Simulation summary

Formula, Space group, Method, Result
Zr3MoN2, No. 44, GGA-PBE, volume of the unit cell (12 atoms) 184.8 Å³; volume per atom 15.40 Å³
SrB2C2, No. 127, GGA-PBEsol, unit cell volume (10 atoms) 116.6 Å³
HfTa5Mn6, No. 65, GGA-PBEsol, conventional cell volume (Z = 2) 336.5 Å³
AgHg2InTe4, No. 121, PET-MAD-S 1.6 (machine-learned potential), unit-cell volume (Z = 2) 557.3 Å³
Zr2W3B3, No. 11, r²SCAN, volume of the unit cell 838.4 Å³; number of atoms in the cell 64; volume per atom 13.10 Å³
SnBi4S7, No. 164, vdW-DF-cx, unit cell volume 303.3 Å³; number of formula units Z 1; volume per atom 25.28 Å³
hexagonal Na3P, No. 194, GGA-PBEsol, unit-cell volume (Z = 2) 184.6 Å³
ordered In0.5Al1.5NAs, No. 115, r²SCAN, unit cell volume (8 atoms) 131.6 Å³
Ba2GeO4, I4/mmm, r2SCAN+D3(BJ), unit-cell volume (Z = 2) 205.5 Å³; volume per atom 14.68 Å³
HfNbC2, No. 166, r²SCAN, "cell volume V (hexagonal axes, 12 atoms) 141.7 Å³"
MoCuZn, No. 99, r²SCAN, volume of the conventional unit cell 81.39 Å³; number of atoms in the cell 6
MnP-type PtGe, Pnma, BEEF-vdW, volume of the conventional unit cell 137.8 Å³; number of atoms in the cell 8; volume per atom 17.22 Å³
K8Ba4Y4Se11SI3Br, No. 11, r²SCAN, unit-cell volume (Z = 2) 2165 Å³
ZrNi2Ag3, No. 191, LDA, unit-cell volume 94.22 Å³; number of atoms in the cell 6
YAuIn, No. 189, OFR2, unit cell volume (Z = 3) 200.2 Å³
GdIn3O6, No. 24, r²SCAN, unit cell volume 1102 Å³; number of atoms in the cell 80
Sc5Fe2Te2, Cmcm, r²SCAN, volume of the unit cell 770.0 Å³; number of atoms in the cell 36; volume per atom 21.39 Å³
Cs3LiMn2Br9, No. 164, r2SCAN+U+rVV10, unit cell volume (15 atoms) 452.7 Å³
Ba3In2O5Se, No. 123, SevenNet-0 (machine-learned potential), cell volume V 218.4 Å³; number of formula units Z 1; volume per atom 19.85 Å³
Eu4SSe2Te, Cmmm, SevenNet-0 (machine-learned potential), conventional cell volume (16 atoms) 475.4 Å³
Ti6Ir7Al16, Fm-3m, r²SCAN, cell volume V (116 atoms) 1762 Å³; volume per atom 15.19 Å³
CuSiSe, P-3m1, r2SCAN+rVV10, volume of the unit cell 118.4 Å³; number of atoms in the cell 6
ordered Cd0.5Zn0.5PbAs2, No. 82, HSE, unit cell volume (16 atoms) 453.5 Å³
chalcopyrite MgSiP2, No. 122, PET-MAD-S 1.6 (machine-learned potential), unit cell volume 335.6 Å³; number of atoms in the cell 16